Simulation summary

With r²SCAN, we obtain for Na2Ge3P3 in C2/m (temp. 300 K) an a-axis lattice thermal conductivity of a single 100 nm grain of 0.55 W/(m·K), a phonon thermal conductivity in the b direction inside one 100 nm grain of 2.8 W/(m·K) and a lattice thermal conductivity along the c axis within a single 100 nm grain of 0.56 W/(m·K).
Calculations on Ba3SrSi2 in Pmc21 (at 300 K) with r²SCAN yield an a-axis lattice thermal conductivity of a single 100 nm grain of 0.73 W/(m·K), a phonon thermal conductivity in the b direction inside one 100 nm grain of 0.63 W/(m·K) and a lattice thermal conductivity along the c axis within a single 100 nm grain of 0.73 W/(m·K).
Calculations on alpha-Mg2V2O7 in P21/c (at 600 K) with r²SCAN yield an a-axis lattice thermal conductivity of a single 100 nm grain of 2.9 W/(m·K), a phonon thermal conductivity in the b direction inside one 100 nm grain of 3.1 W/(m·K) and a lattice thermal conductivity along the c axis within a single 100 nm grain of 2.7 W/(m·K).
With r²SCAN+U, we obtain for MnP2O6 in C2/c (at 300 K) a phonon thermal conductivity in the b direction inside one 100 nm grain of 1.1 W/(m·K).